When InF3 (R-3c) is calculated with PBEsol, the enthalpy of formation is -2.53 eV/atom. Experiment gives it a formation enthalpy of -1189.9 kJ/mol (298 K).

We ran r²SCAN on Nb12In3Ga (Pmmm, #47) and found that its enthalpy of formation is -0.10 eV/atom.

When PtAg2 (I4/mmm, #139) is calculated with PET-MAD-S 1.6 (machine-learned potential), the enthalpy of formation is 0.00 eV/atom.

When BaWN3 (P21/c, #14) is calculated with r²SCAN, the enthalpy of formation is -0.79 eV/atom.